Simulation summary

- Zr3Si (Pnma): r2SCAN interband ε2 at 3 eV 14, interband ε2 at 5 eV 8.9
- La8GeSe3S4 (R-3m): r2SCAN+rVV10 interband ε2 at 0.5 eV 53, interband ε2 at 0.75 eV 12, interband ε2 at 1 eV 5.1, interband ε2 at 1.25 eV 3.1, interband ε2 at 1.5 eV 3.0, interband ε2 at 2 eV 4.4
- HfNbGe2Sb2 (P4mm): r2SCAN interband ε2 at 0.5 eV 32, interband ε2 at 0.75 eV 21, interband ε2 at 1 eV 16, interband ε2 at 1.25 eV 16, interband ε2 at 1.5 eV 12, interband ε2 at 2 eV 20
- CaInTe2 (P4/mmm): r2SCAN+rVV10 interband ε2 at 3 eV 6.2, interband ε2 at 5 eV 9.7
- La3Cu2Ga4 (C2/m): r2SCAN interband ε2 at 3 eV 11, interband ε2 at 5 eV 8.4
- CeZn2 (Imma): r2SCAN interband ε2 at 0.5 eV 62, interband ε2 at 0.75 eV 52, interband ε2 at 1 eV 40, interband ε2 at 1.25 eV 30, interband ε2 at 1.5 eV 27, interband ε2 at 2 eV 19
- SrRhGa2 (Pnma): r2SCAN interband ε2 at 0.5 eV 31, interband ε2 at 0.75 eV 44, interband ε2 at 1 eV 30, interband ε2 at 1.25 eV 25, interband ε2 at 1.5 eV 24, interband ε2 at 2 eV 19
- ScZnInSn (Pmmm): r2SCAN interband ε2 at 3 eV 14, interband ε2 at 5 eV 7.7
- Ti2Rh2Zn3 (C2/m): r2SCAN interband ε2 at 3 eV 15, interband ε2 at 5 eV 12
- AgAu7Ga3 (C2/m): r2SCAN interband ε2 at 3 eV 7.2, interband ε2 at 5 eV 4.6
- LaPt3Si (P4mm): r2SCAN interband ε2 at 3 eV 13, interband ε2 at 5 eV 6.7
- HfFePtAl (F-43m): r2SCAN interband ε2 at 3 eV 13, interband ε2 at 5 eV 12
- CaAgAl3 (I4mm): r2SCAN interband ε2 at 3 eV 21, interband ε2 at 5 eV 3.6
- ζ-Ti4N3: r2SCAN interband ε2 at 0.5 eV 51, interband ε2 at 0.75 eV 68, interband ε2 at 1 eV 44, interband ε2 at 1.25 eV 36, interband ε2 at 1.5 eV 34, interband ε2 at 2 eV 15
- ZrPd14Au (P4/mmm): r2SCAN interband ε2 at 0.5 eV 102, interband ε2 at 0.75 eV 67, interband ε2 at 1 eV 50, interband ε2 at 1.25 eV 43, interband ε2 at 1.5 eV 30, interband ε2 at 2 eV 19
- YAgIn (P-62m): r2SCAN interband ε2 at 0.5 eV 23, interband ε2 at 0.75 eV 43, interband ε2 at 1 eV 37, interband ε2 at 1.25 eV 40, interband ε2 at 1.5 eV 25, interband ε2 at 2 eV 22